Simulation summary

RPBE+D3 run on trigonal PbSiP₂ (P3m1) finished: cell volume V = 106.3 Å³, number of atoms in the cell = 4
SevenNet-0 (machine-learned potential) run on tetragonal barium gallium indium sulfide (BaGaInS₄) (P4/nbm) finished: cell volume V (Z = 2) = 385.5 Å³, volume per atom = 27.53 Å³
MACE-MPA-0 (machine-learned potential) run on Na2ScBiS4 (P2/m) finished: cell volume V (8 atoms) = 181.0 Å³, volume per atom = 22.63 Å³
HSE run on tetragonal HoAs₂O₄Cl (P4/mmm) finished: cell volume V (Z = 1) = 110.9 Å³, volume per atom = 13.86 Å³